C3H3N3S3 in P-1, No. 2, P = 2 GPa by CHGNet 0.3.0+D3(BJ) (machine-learned potential) (remark: doubtful: it relaxed to a cell whose proportions differ from the given one's by over 8%) => lowest optical phonon at the zone centre (negative if imaginary) 12.41 cm⁻¹
C in Fd-3m, No. 227, Va_{C}–S_{C} complex by HSE06 (remark: shallow levels aren't counted) => highest stable charge 0 e, lowest stable charge -2 e
ZnCu2GeSe2S2 in Fmm2, No. 42, mobile electrons by r2SCAN + SOC (remark: The undoped crystal's own electrons and holes change the coefficient by 10 μV/K or more up to 10¹⁸ per cm³ at 600 K and up to 10¹⁹ at 900 K, and the second set's often at heavier doping and lower temperature too. Those values hang on the gap, and on giving electrons and holes the same relaxation time. r2SCAN usually makes a gap too narrow. HSE06 gives these bands a gap of 1.13 eV) => highest power factor over relaxation time (with a coefficient of at least 100 microvolt per K, 300 K) 2.5 ×10¹⁰ W/(m K² s), highest power factor over relaxation time (with a coefficient of at least 100 microvolt per K, 600 K) 12 ×10¹⁰ W/(m K² s)
RhZr3O in Cmcm, No. 63 by r2SCAN => density 7.76 g/cm³, cohesive energy 6.62 eV/atom, states at Fermi level 0.464 per eV per atom
C13H11AgClN3 in P-1 by r2SCAN+rVV10 => formation energy 0.00 eV per atom
ScRh2Si3 in I4/mmm by r2SCAN => plasma frequency 3.19 eV, rms Fermi velocity 4.13 ×10⁵ m/s, resistivity times mean free path 21.8 ×10⁻¹⁶ Ω m², lowest plasma frequency 1.48 eV, highest plasma frequency 3.76 eV, resistivity times mean free path along best axis 16.0 ×10⁻¹⁶ Ω m²
alpha-MoTe2, H_{i} by HSE06 => emission width at 300 K (hole capture at charge 0) 0.28 eV
ZnDy2S4 in Pnma, No. 62, F_{S}, Wyckoff site 4c, atomic coordinates 0.07, 0.25, 0.74 by r2SCAN with HSE06 band edges (remark: 4f levels left out) => transition level above valence band (+1/-1) 2.85 eV, transition level below conduction band (+1/-1) 0.47 eV
Ni9SiSb2 in P4/mmm, No. 123 by r2SCAN => density 9.34 g/cm³, energy above competing phases 40 meV/atom, cohesive energy 4.49 eV/atom, states at Fermi level 0.64 per eV per atom
Ti3Ni4Ga2 in P-3m1 by r2SCAN => mean interband ε2 from 800 to 2500 nm 40
CaTl2O4 in Cmcm, No. 63 by r2SCAN => gap slope with pressure 20.2 meV/GPa, calculated gap slope with log volume -2.59 eV, calculated least direct gap slope with log volume -2.82 eV, hydrostatic bulk modulus 128 GPa
C5H8N2O2 in Pnma, No. 62 by r2SCAN+rVV10 => mean Bader charge (C) 0.39 e, mean Bader charge (H) 0.27 e, mean Bader charge (O) -1.28 e, mean Bader charge (N) -0.78 e
RuAcSiH in P4/nmm, No. 129 by r2SCAN => interband ε2 (0.5 eV) 8.3, interband ε2 (0.75 eV) 20, interband ε2 (1 eV) 22, interband ε2 (1.25 eV) 20, interband ε2 (1.5 eV) 16, interband ε2 (2 eV) 11
RhCuS2(01-13) surface in P3m1, No. 156 by r2SCAN => surface energy 0.65 J/m²
GaInSc5N7 in R3m, No. 160 by PBEsol => formation energy -1.48 eV per atom
Ag2P2O7 in C2/m, No. 12 by r2SCAN+D4 => formation energy -1.58 eV per atom
CuYCa2 in P4mm, No. 99 by r2SCAN => interband ε2 (3 eV) 3.7, interband ε2 (5 eV) 4.6
cooperite (PtS) by r2SCAN+rVV10 => formation energy -0.52 eV per atom [measured: formation enthalpy = -81.6 kJ/mol (cooperite)]
Ir6CoTi in Fm-3m, No. 225 by r2SCAN => formation energy -0.34 eV per atom
MnRb4S4 in P42/nmc, No. 137 by r2SCAN+rVV10 => mean Bader basin volume (Rb) 29.5 Å³, mean Bader basin volume (Mn) 10.7 Å³, mean Bader basin volume (S) 38.1 Å³
InCuPr(10-10) surface in P-62m, No. 189, terminated by Pr over Cu by r2SCAN => surface energy 1.20 J/m²
ScBiSbInO6 in R3, No. 146, P = 2 GPa by r2SCAN => lowest optical phonon at the zone centre (negative if imaginary) 77.51 cm⁻¹, mean electronic relative permittivity 4.866, long-wavelength refractive index (mean over directions) 2.206, birefringence (extraordinary less ordinary index) -0.096
YSc2Zn6 in P6/mmm by r2SCAN => colour CIELAB (L*) 76, colour CIELAB (a*) 5, colour CIELAB (b*) 14, colour CIELAB (C*) 15
FeO2I in C2/m by optPBE-vdW => net magnetic moment 0.00 μB per atom